Simulation summary

[HSE] YF3 in Pnma, Hf migration by the interstitial mechanism, orthorhombic, charge +2 (remark: At the highest saddle the closed shell isn't the lowest electronic state): migration barrier height along [0 1 0] = 1.16 eV
[HSE] nine-layer rhombohedral barium ruthenate(10-11) surface, outermost layer BaO, subsurface Ba, from the bulk band edges: surface ionization potential = 3.12 eV
[HSE] CuTe2I(100) surface in P21/c, outermost layer I, subsurface Cu, from the bulk band edges: conduction band minimum below the vacuum level = 4.82 eV
[HSE06+D3(BJ)] Mg4Te2I3Br in Cm: theoretical bandgap = 2.23 eV
[HSE] cesium auride oxide in Pnma: theoretical direct band gap = 1.14 eV, theoretical energy gap including spin-orbit interaction = 1.02 eV
[r²SCAN] TaV2Mo in P4/mmm: ε′(633 nm) = 3.1, optical dielectric constant (imaginary part, 633 nm) = 25
[HSE] Ti2AlN in P63/mmc, As at the Al position (As_Al), 1 in 8: ΔE_sub = -0.07 eV
[r²SCAN] Ti2RhIr5 in Pbam: perceptual lightness L* = 83, a* value = -1, CIELAB yellow-blue coordinate b* = -4, C* = 4
[r2SCAN+rVV10] VSe4 in C2/c, at 300 K: lattice thermal conductivity along the a axis = 6.0 W m-1 K-1, κ_L along b = 0.74 W m-1 K-1, c-axis phonon thermal conductivity k_ph = 1.1 W m-1 K-1
[r2SCAN with HSE06 band edges] Sr3Mg2Cu2As4 in P-3m1, Pm on Sr's site, site 1a at 0 0 0, in the growth that favours it most: formation energy with the Fermi level at midgap = 1.00 eV
[r²SCAN] LaNiBN in P4/nmm: ε′(633 nm) = 5.1, optical dielectric constant (imaginary part, 633 nm) = 7.5
[r²SCAN] sodium gadolinium fluoride in I41/amd: m_h (∥ ab) = 4.4 m0, effective mass of holes in the c direction = 3.1 m0
[r²SCAN] Sc4MgSnC2 in P-6m2: bare conduction-electron plasma energy E_p = 3.12 eV, minimum unscreened plasma energy over polarizations = 0.49 eV, lowest plasmon energy ħω_pl = 12.97 eV, LSPR quality factor −ε′/ε″ (λ = 633 nm) = 0.10, solar energy absorption of an opaque layer = 47 %, daylight transmission at 10 nm thickness = 38 %
[HSE] LaCu2Ga in R-3m (remark: without LO-TO splitting): highest-frequency Γ mode without LO–TO splitting = 198 cm-1
[r²SCAN] ZrWB2 in Amm2: ε′(633 nm) = 1.7, optical dielectric constant (imaginary part, 633 nm) = 23
[r²SCAN] Ti5ZnBi2 in I4/mcm: Bader partial charge averaged over Ti sites = 0.92 e, Bader partial charge averaged over Zn sites = -1.37 e, Bader partial charge averaged over Bi sites = -1.61 e
[LDA] FeIr7 in Fm-3m: N(E) within ~0.4 eV of E_F = 0.969 states/eV per atom, largest local spin magnetic moment μ_spin = 2.475 μ_B
[r2SCAN+rVV10] C6H14CuN2O5 in C2/c: ΔE to next VB (same spin) = 0.19 eV
[GGA-PBEsol] InGa5TeSe5, neutral Ga vacancy defect (Vac_Ga) (site 4 of 5) in a sheet, 36-atom cell: total spin moment m_s of the cell = 1 μ_B, largest local spin magnetic moment μ_spin = 0.159 μ_B
[AM05] Cr4AlGa in P4/nmm, 2 + 2 superlattice: mean atomic volume = 12.1 Å3/atom
[HSE] CsKPb2Cl6 in R3: theoretical direct band gap = 3.60 eV, theoretical energy gap including spin-orbit interaction = 2.39 eV, theoretical lowest direct bandgap including spin-orbit interaction = 2.41 eV
[r²SCAN] Mg4Ag5Sn in P4/mmm: Bader volume averaged over Mg sites = 6.3 Å^3, Bader volume averaged over Ag sites = 27.7 Å^3, Bader volume averaged over Sn sites = 23.5 Å^3
[r²SCAN] diamond (001) covered by YIr2: specific interface energy γ_i = 4.19 J m-2
[r²SCAN] Na4TlIn3O8 in R-3m, at 300 K: single-grain lattice thermal conductivity κ_l (a axis, 100 nm grain) = 4.9 W m-1 K-1, phonon thermal conductivity in the b direction inside one 100 nm grain = 4.9 W m-1 K-1, c-axis κ_ph within one 100 nm crystallite = 2.2 W m-1 K-1